Compound	Symmetry	Case	Method	Remark	Result
ordered ZnTe0.125Se0.875	#216	Te 3d, reference: NiTe2, in space group 164	DFT-r2SCAN	-	VBM-referenced binding energy (BE) 571.89 eV; ΔBE -0.73 eV; core-level shift excluding final-state screening -1.90 eV; core-hole screening contribution to the binding energy shift 1.17 eV
SrSc3(BO3)4	#155	-	DFT-r2SCAN	metallic, and in good metals electrons carry most of the heat	Pugh's ductility index (B/G) 2.91; speed of longitudinal sound waves 7.76 km/s; S-wave velocity V_S 3.77 km/s; mean sound speed 4.23 km/s; Debye temperature 561 K; minimum lattice thermal conductivity 1.7 W/m-K